| formula | theory | Néel temperature [K] | T_ord (mean field) [K] | Weiss temperature θ_W [K] | bandwidth of spin-wave excitations [meV] | maximum spin-wave velocity [km/s] |
|---|---|---|---|---|---|---|
| orthorhombic CuFe2S3 | r2SCAN meta-GGA | 1040 | 1440 | -766 | 234 | 60 |